Calculated properties

Task: estimate the PBEsol result for diamond-cubic Ge.
Answer: volume of the conventional unit cell 184.1 Å³, number of atoms in the cell 8 and volume per atom 23.01 Å³

Q: What does MS-B86bl give for Al5P4As (I-4m2, No. 119)?
A: The unit cell volume is 426.8 Å³ and the number of atoms in the cell is 20.

Q: What does PBE give for Sc2LaBO6 (R32, No. 155)?
A: The volume of the conventional unit cell (hexagonal axes, Z = 3) is 367.8 Å³.

Task: estimate the r2SCAN result for K2LaSb3O10 (P23).
Answer: conventional cell volume 898.6 Å³ and number of atoms in the cell 64

Q: What does r2SCAN give for TlSrO2Cl (P21/m)?
A: The volume of the unit cell is 236.1 Å³ and the number of formula units Z is 2.

Q: What does MS2 give for face-centered cubic Pt?
A: The cell volume V (4 atoms) is 59.70 Å³.

Task: estimate the r2SCAN result for Ga2Ca3As2S2 (R-3m, No. 166).
Answer: cell volume (hexagonal axes, Z = 6) 1241 Å³

Q: What does PBEsol give for GaZr2Mg (P4/mmm, No. 123)?
A: The volume of the conventional unit cell (4 atoms) is 77.44 Å³ and the volume per atom is 19.36 Å³.

Q: What does PBEsol give for NbBa2InO6 (P4/mmm, No. 123)?
A: The conventional cell volume (Z = 1) is 142.4 Å³.

Q: What does r2SCAN give for Ga2CdCoSr (P4/mmm, No. 123)?
A: The conventional cell volume (Z = 1) is 106.0 Å³.

Task: estimate the r2SCAN result for Ni2PdCo3Fe2 (Pmmm, No. 47).
Answer: volume of the unit cell (8 atoms) 92.40 Å³

Q: What does PET-MAD-S 1.6+D3(BJ) (machine-learned potential) give for Zn3CdSe3Te (Ima2, No. 46)?
A: The conventional cell volume (32 atoms) is 805.2 Å³.

Task: estimate the LDA result for Sb2Se2Te (R-3m, No. 166).
Answer: volume of the conventional unit cell (hexagonal axes, 15 atoms) 406.9 Å³

Task: estimate the PET-MAD-S 1.6 (machine-learned potential) result for CdZnTe2 (Pmc21).
Answer: cell volume (8 atoms) 253.7 Å³

Task: estimate the r2SCANh result for orthorhombic Nb2BaO6 (C2221, No. 20).
Answer: unit-cell volume 987.1 Å³ and number of formula units Z 8

Task: estimate the PBE+D3(BJ) result for W4S3Se5 (P3m1, No. 156).
Answer: volume of the conventional unit cell 226.3 Å³, number of formula units Z 1 and volume per atom 18.85 Å³

Task: estimate the PBE result for CoFe (R-3m).
Answer: volume of the conventional unit cell (hexagonal axes, Z = 3) 68.09 Å³

Q: What does PBE give for Co6W6B (Fd-3m, No. 227)?
A: The volume of the conventional unit cell is 1302 Å³ and the number of formula units Z is 8.

Q: What does PET-OMAD-S (machine-learned potential) give for Zn4Cd2SeTe5 (P3m1, No. 156)?
A: The unit-cell volume (12 atoms) is 348.3 Å³.

Task: estimate the PET-OMat-S (machine-learned potential) result for Rh2CuTi3 (P4/mmm, No. 123).
Answer: cell volume V (Z = 1) 88.95 Å³

Q: What does r2SCAN give for Ir4CoMn3 (P63/mmc, No. 194)?
A: The volume of the unit cell is 218.1 Å³, the number of atoms in the cell is 16 and the volume per atom is 13.63 Å³.

Task: estimate the r2SCAN result for Sc2Ca2O5 (C2/m, No. 12).
Answer: cell volume V (Z = 2) 231.8 Å³

Task: estimate the PBEsol result for Pt5Si2 (C2/c).
Answer: conventional cell volume 416.9 Å³ and number of atoms in the cell 28

Task: estimate the PET-OMat-S (machine-learned potential) result for CdHgBeSe3 (Imm2, No. 44).
Answer: unit-cell volume 305.2 Å³ and number of atoms in the cell 12